- Pd2B (I4/mcm), on the lattice of Co2B: DFT-r2SCAN mean NN distance 2.116 angstrom, average nearest-neighbor distance at the 15-coordinate Pd site 2.453 angstrom
- Pd5Se4 (No. 14): DFT-r2SCAN density 8.32 g/cc, energy relative to competing phases 31 meV/atom, atomization energy per atom 3.73 eV per atom, DOS at the Fermi level 0.39 per eV per atom